DFT results

| compound | symmetry | functional | total magnetic moment per formula unit [μ_B] |
|---|---|---|---|
| V4Mo2O13 | No. 12 | r²SCAN+U | 6.00 |
| Rb2BeMnS4 | No. 70 | r²SCAN+rVV10 | 0.00 |